{"formula": "NaBN2H6", "sg": "P21/c", "xc": "DFT (r2SCAN)", "average Bader volume of Na [Å3]": 9.7, "average Bader volume of B [Å3]": 2.9, "average Bader volume of N [Å3]": 14.4, "average Bader volume of H [Å3]": 8.0}
{"formula": "SmCoO3 perovskite", "xc": "r²SCAN+U", "average Bader volume of Sm [Å3]": 14.0, "average Bader volume of Co [Å3]": 7.1, "average Bader volume of O [Å3]": 10.6}